Computed values

[DFT-PBEsol] δ′-Ti2N, -3% biaxial (100) strain at constant perpendicular cell length: lowest optical phonon at the zone centre (negative if imaginary) = 233.1 cm⁻¹